{"compound": "NiGe(001) contact to Ge(001) with selenium substituted for germanium at the interface", "system": "1.03×10¹⁴/cm²", "method": "HSE06", "remark": "a nearly equal site gives another shift; the contact is strongly strained; an idealized interface; the same calculation in r2SCAN failed its lab check", "energy on the substitutional site in the interior of Ge relative to the main interface site [eV]": 2.20, "dopant energy on the Ge lattice site in the third Ge atomic layer from the interface, relative to the primary interface site [eV]": 0.62, "energy with respect to the main interfacial site when replacing Ge in the first atomic layer of germanium [eV]": 0.00, "site energy for Ge-site substitution in the third atomic plane of NiGe (referenced to the main interfacial site) [eV]": 0.25, "energy difference ΔE (Ge site in the bulk-like region of NiGe minus main interfacial site) [eV]": 1.19}
{"compound": "NiSi(010)/Si(001) contact with Se dopant atoms on interfacial Si sites", "system": "1.69×10¹⁴/cm²", "method": "r2SCAN", "remark": "a lone dopant may differ; an idealized interface; this method failed its lab check", "energy on the substitutional site in the interior of Si relative to the main interface site [eV]": 1.39, "E(Si site, 7th Si atomic layer) − E(main interface site) [eV]": 1.31, "dopant energy on the Si lattice site in the third Si atomic layer from the interface, relative to the primary interface site [eV]": 0.65, "site energy when replacing a host atom in the second silicon atomic layer, with the main interface site taken as zero [eV]": 0.00, "energy with respect to the main interfacial site when replacing Si in the first atomic layer of silicon [eV]": 0.20, "energy with respect to the main interfacial site when replacing silicon in the first atomic layer of NiSi [eV]": 0.21}